When MoCrMn (Imma, orthorhombic) is calculated with DFT (r2SCAN), the bare plasma frequency ωpl is 3.31 eV, the Fermi velocity vF (rms) is 2.30 ×10⁵ m/s, the electrical resistivity times electron MFP is 11.4 ×10⁻¹⁶ Ω m², the ħω_p,min is 2.78 eV, the maximum Drude plasma frequency is 3.88 eV and the resistivity scaling figure of merit ρλ for the best axis is 8.83 ×10⁻¹⁶ Ω m².

We ran DFT (r2SCAN) on Mn4GeS8 (R-3m) and found that its bare plasma frequency ωpl is 2.18 eV, its Fermi velocity vF (rms) is 2.94 ×10⁵ m/s, its electrical resistivity times electron MFP is 32.7 ×10⁻¹⁶ Ω m², its ħω_p,min is 2.15 eV, its maximum Drude plasma frequency is 2.20 eV and its resistivity scaling figure of merit ρλ for the best axis is 32.4 ×10⁻¹⁶ Ω m².

When LaVB4 (P6/mmm) is calculated with DFT (r2SCAN), the bare plasma frequency ωpl is 3.99 eV, the Fermi velocity vF (rms) is 5.59 ×10⁵ m/s, the electrical resistivity times electron MFP is 18.6 ×10⁻¹⁶ Ω m², the ħω_p,min is 2.63 eV, the maximum Drude plasma frequency is 4.52 eV and the resistivity scaling figure of merit ρλ for the best axis is 14.8 ×10⁻¹⁶ Ω m².

We ran DFT (r2SCAN) on ScV2Fe9 (R-3m, rhombohedral) and found that its bare plasma frequency ωpl is 2.97 eV, its Fermi velocity vF (rms) is 2.74 ×10⁵ m/s, its electrical resistivity times electron MFP is 21.0 ×10⁻¹⁶ Ω m², its ħω_p,min is 2.32 eV, its maximum Drude plasma frequency is 3.24 eV and its resistivity scaling figure of merit ρλ for the best axis is 18.1 ×10⁻¹⁶ Ω m².

When Au is calculated with DFT (r2SCAN), the bare plasma frequency ωpl is 9.15 eV, the Fermi velocity vF (rms) is 14.5 ×10⁵ m/s and the electrical resistivity times electron MFP is 8.51 ×10⁻¹⁶ Ω m². As measured, Au (Fm-3m) has a plasma energy of 9 eV (approximate, Drude plasma energy).

We ran r2SCAN+U+rVV10 on K3NaMn2Cl9 (P-3m1, trigonal) and found that its bare plasma frequency ωpl is 0.84 eV, its Fermi velocity vF (rms) is 2.32 ×10⁵ m/s, its electrical resistivity times electron MFP is 166 ×10⁻¹⁶ Ω m², its ħω_p,min is 0.50 eV, its maximum Drude plasma frequency is 0.97 eV and its resistivity scaling figure of merit ρλ for the best axis is 129 ×10⁻¹⁶ Ω m².

We ran DFT (r2SCAN) on Ag6UF12 (R-3, rhombohedral) and found that its bare plasma frequency ωpl is 0.38 eV, its Fermi velocity vF (rms) is 0.53 ×10⁵ m/s, its electrical resistivity times electron MFP is 194 ×10⁻¹⁶ Ω m², its ħω_p,min is 0.26 eV, its maximum Drude plasma frequency is 0.42 eV and its resistivity scaling figure of merit ρλ for the best axis is 157 ×10⁻¹⁶ Ω m².

We ran DFT (r2SCAN) on TiPd2Au2 (C2/m) and found that its bare plasma frequency ωpl is 3.93 eV, its Fermi velocity vF (rms) is 4.25 ×10⁵ m/s, its electrical resistivity times electron MFP is 14.1 ×10⁻¹⁶ Ω m², its ħω_p,min is 3.70 eV, its maximum Drude plasma frequency is 4.28 eV and its resistivity scaling figure of merit ρλ for the best axis is 11.1 ×10⁻¹⁶ Ω m².

We ran DFT (r2SCAN) on LaYPdAg (F-43m, cubic) and found that its bare plasma frequency ωpl is 4.69 eV, its Fermi velocity vF (rms) is 5.12 ×10⁵ m/s and its electrical resistivity times electron MFP is 12.1 ×10⁻¹⁶ Ω m².

When Cr4AuGaC2 (P-6m2, hexagonal) is calculated with DFT (r2SCAN), the bare plasma frequency ωpl is 2.18 eV, the Fermi velocity vF (rms) is 2.31 ×10⁵ m/s, the electrical resistivity times electron MFP is 26.8 ×10⁻¹⁶ Ω m², the ħω_p,min is 1.18 eV, the maximum Drude plasma frequency is 2.54 eV and the resistivity scaling figure of merit ρλ for the best axis is 19.8 ×10⁻¹⁶ Ω m².

We ran r2SCAN+rVV10 on SnTe2 (P21/m, monoclinic) and found that its bare plasma frequency ωpl is 2.19 eV, its Fermi velocity vF (rms) is 5.40 ×10⁵ m/s, its electrical resistivity times electron MFP is 61.9 ×10⁻¹⁶ Ω m², its ħω_p,min is 0.83 eV, its maximum Drude plasma frequency is 3.00 eV and its resistivity scaling figure of merit ρλ for the best axis is 34.6 ×10⁻¹⁶ Ω m².

We ran DFT (r2SCAN) on Ti8Au2C3N3 (P-3m1, trigonal) and found that its bare plasma frequency ωpl is 2.23 eV, its Fermi velocity vF (rms) is 3.28 ×10⁵ m/s, its electrical resistivity times electron MFP is 34.3 ×10⁻¹⁶ Ω m², its ħω_p,min is 1.41 eV, its maximum Drude plasma frequency is 2.54 eV and its resistivity scaling figure of merit ρλ for the best axis is 26.7 ×10⁻¹⁶ Ω m².

We ran DFT (r2SCAN) on Ag3Sn4 (C2/m, monoclinic) and found that its bare plasma frequency ωpl is 6.98 eV, its Fermi velocity vF (rms) is 10.6 ×10⁵ m/s, its electrical resistivity times electron MFP is 11.3 ×10⁻¹⁶ Ω m², its ħω_p,min is 6.71 eV, its maximum Drude plasma frequency is 7.12 eV and its resistivity scaling figure of merit ρλ for the best axis is 10.9 ×10⁻¹⁶ Ω m².

When BiRhTiO6 (P312) is calculated with DFT (r2SCAN), the bare plasma frequency ωpl is 1.22 eV, the Fermi velocity vF (rms) is 1.58 ×10⁵ m/s, the electrical resistivity times electron MFP is 63.0 ×10⁻¹⁶ Ω m², the ħω_p,min is 1.12 eV, the maximum Drude plasma frequency is 1.40 eV and the resistivity scaling figure of merit ρλ for the best axis is 45.3 ×10⁻¹⁶ Ω m².

When Mg14CuZn (P-6m2) is calculated with DFT (r2SCAN), the bare plasma frequency ωpl is 5.89 eV, the Fermi velocity vF (rms) is 9.14 ×10⁵ m/s, the electrical resistivity times electron MFP is 13.8 ×10⁻¹⁶ Ω m², the ħω_p,min is 5.74 eV, the maximum Drude plasma frequency is 6.18 eV and the resistivity scaling figure of merit ρλ for the best axis is 13.0 ×10⁻¹⁶ Ω m².

We ran DFT (r2SCAN) on Mg2Pd3Ag3 (Pmmm) and found that its bare plasma frequency ωpl is 5.58 eV, its Fermi velocity vF (rms) is 10.2 ×10⁵ m/s, its electrical resistivity times electron MFP is 16.8 ×10⁻¹⁶ Ω m², its ħω_p,min is 5.33 eV, its maximum Drude plasma frequency is 5.88 eV and its resistivity scaling figure of merit ρλ for the best axis is 15.5 ×10⁻¹⁶ Ω m².

When Sc2PdZn3 (Fmmm) is calculated with DFT (r2SCAN), the bare plasma frequency ωpl is 4.19 eV, the Fermi velocity vF (rms) is 4.80 ×10⁵ m/s, the electrical resistivity times electron MFP is 14.5 ×10⁻¹⁶ Ω m², the ħω_p,min is 3.37 eV, the maximum Drude plasma frequency is 5.17 eV and the resistivity scaling figure of merit ρλ for the best axis is 9.76 ×10⁻¹⁶ Ω m².

When Au3GaAl (Pmmn, orthorhombic) is calculated with DFT (r2SCAN), the bare plasma frequency ωpl is 6.31 eV, the Fermi velocity vF (rms) is 10.7 ×10⁵ m/s, the electrical resistivity times electron MFP is 13.8 ×10⁻¹⁶ Ω m², the ħω_p,min is 5.48 eV, the maximum Drude plasma frequency is 7.22 eV and the resistivity scaling figure of merit ρλ for the best axis is 11.2 ×10⁻¹⁶ Ω m².

When Ti5FeRu4 (P4/mmm, tetragonal) is calculated with DFT (r2SCAN), the bare plasma frequency ωpl is 3.42 eV, the Fermi velocity vF (rms) is 5.02 ×10⁵ m/s, the electrical resistivity times electron MFP is 22.6 ×10⁻¹⁶ Ω m², the ħω_p,min is 2.44 eV, the maximum Drude plasma frequency is 3.81 eV and the resistivity scaling figure of merit ρλ for the best axis is 18.7 ×10⁻¹⁶ Ω m².

When VWRh6 (P4/mmm, tetragonal) is calculated with DFT (r2SCAN), the bare plasma frequency ωpl is 5.37 eV, the Fermi velocity vF (rms) is 5.34 ×10⁵ m/s, the electrical resistivity times electron MFP is 9.69 ×10⁻¹⁶ Ω m², the ħω_p,min is 5.14 eV, the maximum Drude plasma frequency is 5.49 eV and the resistivity scaling figure of merit ρλ for the best axis is 9.33 ×10⁻¹⁶ Ω m².

We ran DFT (r2SCAN) on Sr2Ir4InGa3 (P-4m2, tetragonal) and found that its bare plasma frequency ωpl is 3.72 eV, its Fermi velocity vF (rms) is 5.34 ×10⁵ m/s, its electrical resistivity times electron MFP is 19.8 ×10⁻¹⁶ Ω m², its ħω_p,min is 2.49 eV, its maximum Drude plasma frequency is 4.20 eV and its resistivity scaling figure of merit ρλ for the best axis is 15.5 ×10⁻¹⁶ Ω m².

When Zr4TaZn5 (P4/mmm, tetragonal) is calculated with DFT (r2SCAN), the bare plasma frequency ωpl is 1.81 eV, the Fermi velocity vF (rms) is 3.11 ×10⁵ m/s, the electrical resistivity times electron MFP is 50.1 ×10⁻¹⁶ Ω m², the ħω_p,min is 1.75 eV, the maximum Drude plasma frequency is 1.92 eV and the resistivity scaling figure of merit ρλ for the best axis is 45.9 ×10⁻¹⁶ Ω m².

We ran DFT (r2SCAN) on VFeNiGa (F-43m, cubic) and found that its bare plasma frequency ωpl is 3.23 eV, its Fermi velocity vF (rms) is 2.75 ×10⁵ m/s and its electrical resistivity times electron MFP is 13.4 ×10⁻¹⁶ Ω m².

We ran DFT (r2SCAN) on La2PdGe3 (Fmmm, orthorhombic) and found that its bare plasma frequency ωpl is 2.55 eV, its Fermi velocity vF (rms) is 3.11 ×10⁵ m/s, its electrical resistivity times electron MFP is 25.6 ×10⁻¹⁶ Ω m², its ħω_p,min is 2.40 eV, its maximum Drude plasma frequency is 2.72 eV and its resistivity scaling figure of merit ρλ for the best axis is 22.9 ×10⁻¹⁶ Ω m².

We ran DFT (r2SCAN) on Nb8V2W (C2/m, monoclinic) and found that its bare plasma frequency ωpl is 3.65 eV, its Fermi velocity vF (rms) is 2.88 ×10⁵ m/s, its electrical resistivity times electron MFP is 11.8 ×10⁻¹⁶ Ω m², its ħω_p,min is 3.30 eV, its maximum Drude plasma frequency is 4.07 eV and its resistivity scaling figure of merit ρλ for the best axis is 9.81 ×10⁻¹⁶ Ω m².

We ran DFT (r2SCAN) on CoNiB (Fdd2) and found that its bare plasma frequency ωpl is 2.86 eV, its Fermi velocity vF (rms) is 2.25 ×10⁵ m/s, its electrical resistivity times electron MFP is 15.4 ×10⁻¹⁶ Ω m², its ħω_p,min is 2.65 eV, its maximum Drude plasma frequency is 3.09 eV and its resistivity scaling figure of merit ρλ for the best axis is 12.4 ×10⁻¹⁶ Ω m².

We ran DFT (r2SCAN) on Sc5CuGa4 (P4/mmm) and found that its bare plasma frequency ωpl is 3.03 eV, its Fermi velocity vF (rms) is 3.20 ×10⁵ m/s, its electrical resistivity times electron MFP is 21.3 ×10⁻¹⁶ Ω m², its ħω_p,min is 2.29 eV, its maximum Drude plasma frequency is 3.34 eV and its resistivity scaling figure of merit ρλ for the best axis is 19.6 ×10⁻¹⁶ Ω m².

When Sc2Cr4Al3C3 (C2/c, monoclinic) is calculated with DFT (r2SCAN), the bare plasma frequency ωpl is 1.42 eV, the Fermi velocity vF (rms) is 1.84 ×10⁵ m/s, the electrical resistivity times electron MFP is 49.8 ×10⁻¹⁶ Ω m², the ħω_p,min is 1.21 eV, the maximum Drude plasma frequency is 1.54 eV and the resistivity scaling figure of merit ρλ for the best axis is 42.8 ×10⁻¹⁶ Ω m².

We ran DFT (r2SCAN) on AgZn6In (Pmm2, orthorhombic) and found that its bare plasma frequency ωpl is 7.60 eV, its Fermi velocity vF (rms) is 12.1 ×10⁵ m/s, its electrical resistivity times electron MFP is 11.0 ×10⁻¹⁶ Ω m², its ħω_p,min is 6.70 eV, its maximum Drude plasma frequency is 8.91 eV and its resistivity scaling figure of merit ρλ for the best axis is 8.41 ×10⁻¹⁶ Ω m².

We ran DFT (r2SCAN) on CaAu4Sb (F-43m, cubic) and found that its bare plasma frequency ωpl is 3.62 eV, its Fermi velocity vF (rms) is 5.27 ×10⁵ m/s and its electrical resistivity times electron MFP is 20.2 ×10⁻¹⁶ Ω m².

We ran DFT (r2SCAN) on Mg2InSn2 (P4/mbm, tetragonal) and found that its bare plasma frequency ωpl is 5.89 eV, its Fermi velocity vF (rms) is 9.72 ×10⁵ m/s, its electrical resistivity times electron MFP is 14.8 ×10⁻¹⁶ Ω m², its ħω_p,min is 4.46 eV, its maximum Drude plasma frequency is 8.01 eV and its resistivity scaling figure of merit ρλ for the best axis is 8.79 ×10⁻¹⁶ Ω m².

When Ta14Pt (P42/mnm) is calculated with DFT (r2SCAN), the bare plasma frequency ωpl is 1.83 eV, the Fermi velocity vF (rms) is 1.94 ×10⁵ m/s, the electrical resistivity times electron MFP is 31.5 ×10⁻¹⁶ Ω m², the ħω_p,min is 1.63 eV, the maximum Drude plasma frequency is 1.92 eV and the resistivity scaling figure of merit ρλ for the best axis is 29.6 ×10⁻¹⁶ Ω m².